First-principles data

Task: estimate the DFT-r2SCAN result for C2NbV3 (Imma, No. 74).
Answer: D(EF) 0.65 per eV per atom

Q: What does DFT-r2SCAN give for GeLa4NSi (Cmcm, No. 63)?
A: The D(EF) is 0.46 per eV per atom.

Task: estimate the DFT-r2SCAN result for AgAuPtZn (P4mm, No. 99).
Answer: D(EF) 0.25 per eV per atom

Q: What does DFT-r2SCAN give for YbIrGe3 (I4mm)?
A: The D(EF) is 0.44 per eV per atom.